DFT results

Compound & Symmetry & Functional & Result \\
\hline
tetragonal Ba4La2Cu2O9 & No. 118 & r2SCAN+U & volume of the conventional unit cell 566.4 Å³; number of atoms in the cell 34 \\
orthorhombic Y2ZnSe4 & No. 63 & r2SCAN+rVV10 & unit cell volume (Z = 4) 788.2 Å³ \\